formula; symmetry; method; energy above hull (E_hull) [meV atom⁻¹]; atomization energy per atom [eV/atom]; electronic DOS g(EF) [per eV per atom]; γ_bare [mJ/(mol K²)]; calculated density [g cm⁻³]
ordered NbGa₀.₅Al₀.₅; P2₁/m; DFT (r2SCAN); 80; 5.20; 0.25; 1.20; 7.05
Ti-Pd-Al compound TiPd₃Al; Cmcm; DFT (r2SCAN); 0.0; 4.88; 0.54; 6.40; 8.82